Calculated properties

Sr2CaSn2 in #127 by r2SCAN meta-GGA -> site-resolved magnetic moment (Sr) 0.04 Bohr magnetons, site-resolved magnetic moment (Ca) 0.07 Bohr magnetons